Within r²SCAN, La2RhZn in P21/m, No. 11 is found to have a bulk modulus of 54 GPa. Ge3Si3C2 in R3m, No. 160 was studied in MACE-MPA-0 (machine-learned potential), where its volume equals 16.2 Å³ per atom. Within r²SCAN, Zr5AlSn2 in I4/mcm, No. 140 is found to have a field gradient Vzz (Al) of 1.50 ×10²¹ V/m², a field gradient's asymmetry (Al) of 0.00, a quadrupole coupling size (Al) of 5.32 MHz, a highest NQR line (Al) of 1.60 MHz, a field gradient Vzz (Sn) of 10.1 ×10²¹ V/m² and a field gradient's asymmetry (Sn) of 0.92. Cs2CdSnTeSe3 in Cm, No. 8 was studied in PBEsol, where its calculated smallest direct gap equals 1.534 eV.